DFT results

Compound; Space group; System; Functional; Remark; Result; expt.
Ti₃VSi₂N₂; P-3m1, trigonal; -; PBEsol+DMFT; -; electronic specific heat coefficient 11.200 mJ/(mol K²); -
Sc₄Zn₂InGa; R-3m, rhombohedral; -; r²SCAN; -; "E above hull 12 meV/atom; cohesive energy (E_coh) 3.55 eV per atom; electronic DOS g(EF) 0.68 per eV per atom; bare Sommerfeld coefficient 12.88 mJ/(mol K²); crystallographic density Dx 5.29 g/cc"; -
BaGeB₂S₆; P1, triclinic; -; r²SCAN; -; "Cv (T = 50 K) 44 J/(mol K); Cv (T = 100 K) 98 J/(mol K); Cv (T = 200 K) 167 J/(mol K); Cv (T = 298 K) 201 J/(mol K); Cv (T = 600 K) 235 J/(mol K); Cv (T = 1000 K) 244 J/(mol K)"; -
Sc₂Ni₂Zn; Immm, orthorhombic; -0.75% biaxial strain parallel to (010); PBEsol+DMFT; -; electronic specific heat coefficient 8.210 mJ/(mol K²); -
glassy (Hf₀.₆₆Zr₀.₃₄)O₂; -; -; r2SCAN+rVV10; a learned potential made the glass; "vibrational entropy S_vib at 300 K 2.39 k_B per atom; zero-point energy (ZPE) 67.6 meV/atom"; -
Sc₂Pd₂GaAl₃; Cm, monoclinic; -; r²SCAN; -; "E above hull 18 meV/atom; cohesive energy (E_coh) 4.54 eV per atom; electronic DOS g(EF) 0.42 per eV per atom; bare Sommerfeld coefficient 7.84 mJ/(mol K²); crystallographic density Dx 5.50 g/cc"; -
Y₂ScCu₄Ge₄; Immm, orthorhombic; -; r²SCAN; -; "E above hull 17 meV/atom; cohesive energy (E_coh) 4.59 eV per atom; electronic DOS g(EF) 0.19 per eV per atom; bare Sommerfeld coefficient 5.0 mJ/(mol K²); crystallographic density Dx 6.84 g/cc"; -
FeIr₃; P4/mmm, tetragonal; +2.4% biaxial strain parallel to (110); PBEsol+DMFT; -; electronic specific heat coefficient 17.236 mJ/(mol K²); -
Ag5Zn2In2; P-1; -; r²SCAN; -; "E above hull 81 meV/atom; cohesive energy (E_coh) 2.43 eV per atom; electronic DOS g(EF) 0.25 per eV per atom; bare Sommerfeld coefficient 5.22 mJ/(mol K²); crystallographic density Dx 9.27 g/cc"; -
CrAl₈; I4/mmm, tetragonal; -; r²SCAN; -; "E above hull 61 meV/atom; cohesive energy (E_coh) 3.61 eV per atom; electronic DOS g(EF) 0.48 per eV per atom; bare Sommerfeld coefficient 10.17 mJ/(mol K²); crystallographic density Dx 3.16 g/cc"; -
La2GaGe6; C2/m; -; r²SCAN; -; "E above hull 32 meV/atom; cohesive energy (E_coh) 4.28 eV per atom; electronic DOS g(EF) 0.27 per eV per atom; bare Sommerfeld coefficient 5.76 mJ/(mol K²); crystallographic density Dx 6.52 g/cc"; -
glassy SiYOx (Si:Y = 74:26); -; -; r2SCAN+rVV10; a learned potential made the glass; "vibrational entropy S_vib at 300 K 1.91 k_B per atom; zero-point energy (ZPE) 94.4 meV/atom"; -
Ba₂Cu₃AuSb₄; P-4m2, tetragonal; -; r²SCAN; -; "E above hull 31 meV/atom; cohesive energy (E_coh) 3.51 eV per atom; electronic DOS g(EF) 0.34 per eV per atom; bare Sommerfeld coefficient 8.1 mJ/(mol K²); crystallographic density Dx 7.82 g/cc; heat of formation with spin-orbit effects included -0.571 eV per atom"; -
Ba₆Pt₂Se; R3, rhombohedral; -; r²SCAN; -; "E above hull 94 meV/atom; cohesive energy (E_coh) 3.84 eV per atom; electronic DOS g(EF) 0.75 per eV per atom; bare Sommerfeld coefficient 15.93 mJ/(mol K²); crystallographic density Dx 5.15 g/cc; heat of formation with spin-orbit effects included -0.904 eV per atom"; -
takedaite (Ca₃(BO₃)₂); -; -; r²SCAN; -; "Cv (T = 50 K) 23 J/(mol K); Cv (T = 100 K) 76 J/(mol K); Cv (T = 200 K) 147 J/(mol K); Cv (T = 298 K) 185 J/(mol K); Cv (T = 600 K) 238 J/(mol K); Cv (T = 1000 K) 258 J/(mol K)"; heat capacity = 185 J/(mol K) (300 K)
Ba₂IrRhNb₂F₂; P-4m2, tetragonal; -; PBEsol+DMFT; -; electronic specific heat coefficient 31.904 mJ/(mol K²); -
MgWO₄; P-1, triclinic; -; a learned potential, harmonic, at constant volume, without any electrons' part, on a structure that the potential relaxed and DFT didn't; -; constant-volume heat capacity CV at 298 K (MLIP, harmonic approximation) 107.4 J/(mol K); MgWO4 (P2/c): heat capacity = 109 J/(mol K) (296.01 K)
BaMnBiF; P4/nmm, tetragonal; -; r2SCAN+rVV10; -; "Cv (T = 50 K) 40.8 J/(mol K); Cv (T = 100 K) 72.4 J/(mol K); Cv (T = 200 K) 90.8 J/(mol K); Cv (T = 298 K) 95.6 J/(mol K); Cv (T = 600 K) 98.8 J/(mol K); Cv (T = 1000 K) 99.2 J/(mol K)"; -
Zr₂In; P6₃/mmc, hexagonal; -; r²SCAN; -; "E above hull 9 meV/atom; cohesive energy (E_coh) 4.93 eV per atom; electronic DOS g(EF) 1.06 per eV per atom; bare Sommerfeld coefficient 7.50 mJ/(mol K²); crystallographic density Dx 7.35 g/cc"; -
GdCoBC; Cc; -; PBEsol+DMFT; -; electronic specific heat coefficient 5.260 mJ/(mol K²); -
Ca₄Ti₄O₁₁; P1, triclinic; -; r2SCAN+U; -; "S_vib(50 K) 15 J/(mol K); S_vib(100 K) 76 J/(mol K); S_vib(200 K) 232 J/(mol K); S_vib(298 K) 369 J/(mol K); S_vib(600 K) 659 J/(mol K); S_vib(1000 K) 891 J/(mol K)"; -
Ru₂Pt; I4/mmm, tetragonal; -; r²SCAN; -; "E above hull 9 meV/atom; cohesive energy (E_coh) 6.11 eV per atom; electronic DOS g(EF) 0.81 per eV per atom; bare Sommerfeld coefficient 5.76 mJ/(mol K²); crystallographic density Dx 15.58 g/cc; heat of formation with spin-orbit effects included -0.014 eV per atom"; -
CaFe₂Si₂; I4/mmm, tetragonal; uniaxial [100] strain of +1%; PBEsol+DMFT; -; electronic specific heat coefficient 45.110 mJ/(mol K²); -
(100) CoAg₃Cu₂ surface; C2/m, monoclinic; 8.2 Å slab; PBEsol+DMFT; -; electronic specific heat coefficient 29.814 mJ/(mol K²); -
EuNiIn₂; Cmcm, orthorhombic; -; r²SCAN; -; "E above hull 30 meV/atom; cohesive energy (E_coh) 3.36 eV per atom; electronic DOS g(EF) 0.72 per eV per atom; bare Sommerfeld coefficient 6.76 mJ/(mol K²); crystallographic density Dx 8.26 g/cc"; -
Pt₃AgB; Imm2, orthorhombic; -; r²SCAN; -; "E above hull 10 meV/atom; cohesive energy (E_coh) 5.47 eV per atom; electronic DOS g(EF) 0.30 per eV per atom; bare Sommerfeld coefficient 3.50 mJ/(mol K²); crystallographic density Dx 16.35 g/cc; heat of formation with spin-orbit effects included -0.222 eV per atom"; -
Mg₃VRh₄; P4/mmm, tetragonal; -; r²SCAN; -; "E above hull 40 meV/atom; cohesive energy (E_coh) 4.45 eV per atom; electronic DOS g(EF) 0.52 per eV per atom; bare Sommerfeld coefficient 9.84 mJ/(mol K²); crystallographic density Dx 7.71 g/cc"; -
KCu₂SnF₈; P-1, triclinic; -; r²SCAN; -; "E above hull 88 meV/atom; cohesive energy (E_coh) 3.86 eV per atom; electronic DOS g(EF) 0.35 per eV per atom; bare Sommerfeld coefficient 10.0 mJ/(mol K²); crystallographic density Dx 4.05 g/cc; heat of formation with spin-orbit effects included -2.281 eV per atom"; -
Ba₅Nd₈Mn₄O₂₁; I4/m, tetragonal; -; r2SCAN+U; -; "Cv (T = 50 K) 198 J/(mol K); Cv (T = 100 K) 433 J/(mol K); Cv (T = 200 K) 707 J/(mol K); Cv (T = 298 K) 817 J/(mol K); Cv (T = 600 K) 912 J/(mol K); Cv (T = 1000 K) 935 J/(mol K)"; -
Y2Pt3In5; Cmc21; -; r²SCAN; -; "E above hull 17 meV/atom; cohesive energy (E_coh) 4.59 eV per atom; electronic DOS g(EF) 0.49 per eV per atom; bare Sommerfeld coefficient 11.6 mJ/(mol K²); crystallographic density Dx 10.32 g/cc; heat of formation with spin-orbit effects included -0.846 eV per atom"; -
Ag2In3Ga9; Immm; -; r²SCAN; -; "E above hull 86 meV/atom; cohesive energy (E_coh) 2.69 eV per atom; electronic DOS g(EF) 0.33 per eV per atom; bare Sommerfeld coefficient 10.9 mJ/(mol K²); crystallographic density Dx 7.11 g/cc"; -
KMnThS₃; Cmcm, orthorhombic; -; r2SCAN+rVV10; -; "E above hull 82 meV/atom; cohesive energy (E_coh) 5.01 eV per atom; electronic DOS g(EF) 0.20 per eV per atom; bare Sommerfeld coefficient 2.88 mJ/(mol K²); crystallographic density Dx 4.64 g/cc; heat of formation with spin-orbit effects included -1.678 eV per atom"; -